Calculated properties

| compound | symmetry | case | theory | remark | result |
|---|---|---|---|---|---|
| hexagonal O$_{2}$Si | P6$_{3}$22 | uniaxial strain ∥ [0001]: +0.8% | DFT-r2SCAN | - | lowest optical phonon frequency at Γ (imaginary shown as negative) 12.87 cm^-1 |
| orthorhombic ordered Hg$_{0.2}$Cd$_{0.8}$S$_{0.6}$Se$_{0.4}$ | Imm2 | - | DFT-PBEsol | - | volume per atom 26.3 Å^3/atom |
| monoclinic P$_{14}$Sr$_{3}$ | P2$_{1}$/c | strontium vacancy (V$_{Sr}$), 4e site at (0.2, 0.16, 0.39), most favorable growth conditions for the defect | r2SCAN with HSE06 band edges | further charges may be stable | E$_{form}$ (E$_{F}$ at midgap) 1.66 eV |
| tetragonal Ag$_{3}$S$_{4}$Sb | I$\bar{4}$2m | - | DFT-r2SCAN | - | Bader partial charge averaged over Ag sites 0.45 e; Bader partial charge averaged over Sb sites 1.60 e; Bader partial charge averaged over S sites -0.74 e |